Simulation summary

## Zn2Mn3Cr4SbS8 (P31m, #157)
r2SCAN results
unit-cell volume (18 atoms): 310.9 Å³